{"formula": "Mg2YRu2", "sg": "I4/mmm, no. 139", "xc": "SevenNet-0 (machine-learned potential)", "volume of the conventional unit cell [Å³]": 206.6, "number of formula units Z": 2, "volume per atom [Å³]": 20.66}
{"formula": "LiSmPd2P2", "sg": "P-3m1, no. 164", "xc": "CHGNet 0.3.0 (machine-learned potential)", "volume of the conventional unit cell [Å³]": 101.0, "number of formula units Z": 1}
{"formula": "CuNiMnTe3", "sg": "P21/m, no. 11", "xc": "r2SCAN+rVV10", "volume of the conventional unit cell [Å³]": 276.5, "number of atoms in the cell": 12}
{"formula": "ScBiO3", "sg": "P63/mmc, no. 194", "xc": "PET-MAD-S 1.6 (machine-learned potential)", "volume of the conventional unit cell [Å³]": 153.4, "number of formula units Z": 2}
{"formula": "H6S2IBr", "sg": "R3m, no. 160", "xc": "r2SCAN+D3(BJ)", "remark": "doubtful: it relaxed to a cell whose proportions differ from the given one's by over 8%", "volume of the conventional unit cell (hexagonal axes, 30 atoms) [Å³]": 498.1, "volume per atom [Å³]": 16.60}
{"formula": "Pd7Cu2", "sg": "C2/m, no. 12", "xc": "HSE06", "volume of the conventional unit cell [Å³]": 258.2, "number of atoms in the cell": 18}
{"formula": "BaMg(BO3)F", "sg": "P-6", "xc": "HSE06", "volume of the conventional unit cell [Å³]": 94.50, "number of atoms in the cell": 7}
{"formula": "K24Ag7BiF48", "sg": "P-1, no. 2", "xc": "r2SCAN", "volume of the conventional unit cell [Å³]": 1339, "number of atoms in the cell": 80}
{"formula": "orthorhombic germanium(II) sulfide", "xc": "BEEF-vdW", "volume of the conventional unit cell [Å³]": 187.9, "number of formula units Z": 4, "volume per atom [Å³]": 23.49}
{"formula": "Rb6Mn3Cl14", "sg": "P3, no. 143", "xc": "r2SCAN+U", "volume of the conventional unit cell [Å³]": 774.2, "number of atoms in the cell": 23}
{"formula": "TaNbMo2C2", "sg": "P3m1", "xc": "TPSS", "volume of the conventional unit cell [Å³]": 79.45, "number of formula units Z": 1}
{"formula": "MgSnO2", "sg": "Imma, no. 74", "xc": "r2SCAN+D3(BJ)", "volume of the conventional unit cell [Å³]": 260.5, "number of atoms in the cell": 16}
{"formula": "WReS2Se2", "sg": "R3m", "xc": "optB88-vdW", "volume of the conventional unit cell (hexagonal axes, 18 atoms) [Å³]": 355.7}
{"formula": "LaAuZnP2", "sg": "P3m1, no. 156", "xc": "r2SCAN", "volume of the conventional unit cell [Å³]": 104.2, "number of atoms in the cell": 5}
{"formula": "zinc metasilicate", "sg": "C2/m, no. 12", "xc": "r2SCAN", "volume of the conventional unit cell (Z = 4) [Å³]": 188.8}
{"formula": "Ca6NiAl2", "sg": "Immm, no. 71", "xc": "r2SCAN", "volume of the conventional unit cell (Z = 4) [Å³]": 1085}